Task: estimate the r2SCAN result for Cu2BeSnS4 [I-42m].
Answer: energy above hull 26 meV/atom, cohesive energy 3.94 eV/atom, density 4.34 g/cm³ and formation energy with spin-orbit coupling -0.609 eV/atom

Task: estimate the HSE12s result for VC₂ [P6/mmm] (cell parameters taken from VB₂) (remark: doubtful).
Answer: lowest optical phonon at the zone centre (negative if imaginary) -693.4 cm⁻¹

Q: What does OFR2 give for RbTiBr₃ [P6₃/mmc] (-0.8% equibiaxial strain in (11-20)) (remark: doubtful: the k-mesh, or the interpolation on it, may be too coarse)?
A: The largest spin moment on one atom is 1.073 μB.

Q: What does r2SCAN give for ReGaSi [P4/nmm] (T = 300 K)?
A: The lattice thermal conductivity (a) is 17 W/(m K), the lattice thermal conductivity (b) is 17 W/(m K) and the lattice thermal conductivity (c) is 11 W/(m K).

Task: estimate the r²SCAN+U result for Na₂Ti₃Cl₈ [C2/m] (T = 300 K).
Answer: median free path (heat carriers) 14 nm, median speed (heat carriers) 2.1 km/s and median lifetime (heat carriers) 6.0 ps

Task: estimate the r2SCAN result for RhPd2Pt5 [Fmmm].
Answer: states at the Fermi level per eV per atom of its element (Rh 4d) 1.32, states at the Fermi level per eV per atom of its element (Pd 4d) 0.88 and states at the Fermi level per eV per atom of its element (Pt 5d) 1.05

Task: estimate the r2SCAN result for LaPt₃Au₉ [C2/m].
Answer: electrons per atom (filled shells, Au 5d) 9.7 and band centre from the Fermi level (filled shells, Au 5d) -4.29 eV

Q: What does r2SCAN give for Sc3CoGa5 [P-62m]?
A: The interband ε2 (3 eV) is 19 and the interband ε2 (5 eV) is 11.

Task: estimate the HSE06 + spin-orbit coupling result for conduction-band electrons in potassium triselenide (K₂Se₃) [Cmc2₁].
Answer: Seebeck coefficient at 300 K (doping 1e+18 per cm³) -476 μV/K, Seebeck coefficient at 300 K (doping 1e+19 per cm³) -282 μV/K, Seebeck coefficient at 300 K (doping 1e+20 per cm³) -113 μV/K and Seebeck coefficient at 300 K (doping 1e+21 per cm³) -18 μV/K

Task: estimate the r2SCAN result for Sr3Ca7Ga4 [C2/m].
Answer: resistivity times mean free path along worst axis 85.8 ×10⁻¹⁶ Ω m² and spin polarisation of current 87 %

Q: What does HSE06 give for La₃YSb₄ [Cmmm]?
A: The density of states within about 0.2 eV of the Fermi level is 0.078 states/eV per atom, the shear modulus (Hill average) is 34.49 GPa, the Young's modulus (Hill average) is 86.27 GPa, the Poisson's ratio (Hill average) is 0.251, the longitudinal speed of sound in a polycrystal is 4.108 km/s and the transverse speed of sound in a polycrystal is 2.370 km/s.

Q: What does HSE06 + spin-orbit coupling give for lanthanum tantalum oxynitride (LaTaON₂) [Fmmm]?
A: The undoped conductivity over relaxation time (900 K) is 0.00098 ×10¹⁸ per Ω m s.